Simulation summary

Crystal	Symmetry	Functional	Ratio of absorption cross-section to particle volume for a small sphere suspended in water at wavelengths of 400 to 700 nm [μm²/μm³]	Ratio of absorption cross-section to particle volume for a small sphere suspended in water at wavelengths of 700 to 1350 nm [μm²/μm³]
Zr3Co2NiAl3	No. 189	DFT-r2SCAN	12	2.9
BaCaMg10	No. 47	DFT-r2SCAN	15	3.7
Mg5Ir6Sn	No. 65	DFT-r2SCAN	22	7.9
LaYAsTe	R3m	r²SCAN+rVV10	8.4	17